At the r²SCAN+rVV10 level, cubic Cs2LiGdI6 (space group #225) shows a magnitude of the Gd spin magnetic moment with spin-orbit coupling of 6.97 Bohr magnetons and a net spin moment with SOC of 6.98 μB per formula unit. At the r²SCAN+U level, trigonal TlGaUCl6 (space group #163) shows a magnitude of the U spin magnetic moment with spin-orbit coupling of 1.78 Bohr magnetons and a net spin moment with SOC of 1.90 μB per formula unit.